Calculated properties

compound  symmetry  functional  cell volume V [Å³]  number of atoms in the cell
Ti2PdS4  Cm  r2SCAN meta-GGA  265.9  14